Calculated properties

compound; symmetry; method; result
Ga2Al6P6S3; Cmc21; r2SCANh; "unit cell volume (Z = 4) 1433 Å³; volume per atom 21.08 Å³"
Sc4AlGaN2; P-6m2; optB86b-vdW; "unit cell volume 126.7 Å³; number of atoms in the cell 8"
ScTiN2; P4/mmm; r2SCAN; "unit cell volume 41.32 Å³; number of formula units Z 1; volume per atom 10.33 Å³"
Ba8Au3; R-3m; r2SCAN; unit cell volume (hexagonal axes, 33 atoms) 1775 Å³
CrRuCl6; R3; rev-vdW-DF2; "unit cell volume (hexagonal axes) 516.3 Å³; number of atoms in the cell 24"
ScYN2; P4/mmm; LDA; unit cell volume (4 atoms) 50.06 Å³
Sr5CuIn2; Ima2; r2SCAN; "unit cell volume (Z = 4) 1198 Å³; volume per atom 37.45 Å³"
Zr2PdNiCu2In2; P-4m2; OFR2; unit cell volume (8 atoms) 129.5 Å³
SrBe3P3; Pm-3n; r2SCAN; "unit cell volume 231.0 Å³; number of atoms in the cell 14"
skutterudite Co2Ge3S3; R-3; r2SCAN; "unit cell volume (hexagonal axes) 1536 Å³; number of atoms in the cell 96"
CoNiSn8; C222; PBEsol; "unit cell volume 438.3 Å³; number of atoms in the cell 20"
Ag2SeO4; Fd-3m; r2SCAN; "unit cell volume 760.5 Å³; number of atoms in the cell 56"
Cd2MgS3; P6_3mc; PET-MAD-S 1.6 (machine-learned potential); unit cell volume (Z = 2) 293.5 Å³
AuGaSSe; R3m; r2SCAN+D4; "unit cell volume (hexagonal axes) 570.5 Å³; number of atoms in the cell 24"
InGa3O6; R3; GFN1-xTB (tight binding); "unit cell volume (hexagonal axes) 331.9 Å³; number of formula units Z 3"
BaMg2AsSb; P3m1; PET-OMAD-S (machine-learned potential); unit cell volume (Z = 1) 145.0 Å³